Simulation summary

r2SCAN meta-GGA gives tetragonal CrNi6In (P4/mmm) a principal EFG component Vzz at the Cr site of 0.35 ×10²¹ V/m², a chromium electric field gradient (EFG) asymmetry parameter of 0.00, an absolute value of the nuclear quadrupole coupling constant of chromium of 1.28 MHz, a highest NQR transition frequency for Cr of 0.640 MHz, a principal EFG component Vzz at the In site of 1.12 ×10²¹ V/m² and an indium electric field gradient (EFG) asymmetry parameter of 0.00.
r2SCAN+rVV10 predicts that C14H17NO2S3 (P-1) has a principal EFG component Vzz at the N site of -9.07 ×10²¹ V/m², a nitrogen electric field gradient (EFG) asymmetry parameter of 0.17, an absolute value of the nuclear quadrupole coupling constant of nitrogen of 4.48 MHz and a highest NQR transition frequency for N of 3.55 MHz.